Calculated properties

rhenium germanide ReGe2 (space group #139) / optB86b-vdW / unit cell volume 91.80 Å³ / number of formula units Z 2
intermetallic Nb2RuCo (space group #123) / MACE-MPA-0 (machine-learned potential) (remark: doubtful: it relaxed to a cell whose proportions differ from the given one's by over 8%) / unit-cell volume 61.45 Å³ / number of formula units Z 1 / volume per atom 15.36 Å³